First-principles data

* ordered Sn$_{0.05}$Ge$_{0.05}$Si$_{0.9}$ (Cm): DFT-LDA (remark: doubtful: it includes the strain energy of another functional's geometry) ΔH$_{f}$ 0.04 eV per atom
* Zr2OsN2 (I4/mmm): r2SCAN meta-GGA ΔH$_{f}$ -1.49 eV per atom
* Nb$_{9}$Se (niobium selenide) (Cmcm): r2SCAN meta-GGA ΔH$_{f}$ -0.14 eV per atom
* Zr$_{8}$H$_{9}$ (zirconium hydride) (R32): DFT (PBEsol) ΔH$_{f}$ -0.47 eV per atom
* Hf-Mn-Fe-Ga compound Hf$_{2}$MnFe$_{2}$Ga (Cmcm): r2SCAN meta-GGA ΔH$_{f}$ -0.32 eV per atom
* K8(BO3)2(O2) (C2/m): r2SCAN+rVV10 ΔH$_{f}$ -1.89 eV per atom
* BaOsCl$_{6}$ (barium osmium chloride) (R$\bar{3}$m): r2SCAN+rVV10 ΔH$_{f}$ -1.54 eV per atom
* W$_{2}$CSi (Pmm2): MACE-MPA-0 (machine-learned potential) ΔH$_{f}$ 0.21 eV per atom
* Y$_{2}$CF$_{2}$ (R$\bar{3}$m): vdW-DF3-opt2 ΔH$_{f}$ -2.52 eV per atom
* Hg2SiO4 (Fddd): r2SCAN+rVV10 ΔH$_{f}$ -1.55 eV per atom
* K$_{2}$Pd$_{3}$Se$_{4}$ (potassium palladium selenide) (Fddd), without spin polarization: r2SCAN meta-GGA ΔH$_{f}$ -0.81 eV per atom
* Cs$_{2}$Ti$_{2}$O$_{5}$ (cesium titanium oxide) (C2/m): r2SCAN+rVV10 ΔH$_{f}$ -2.96 eV per atom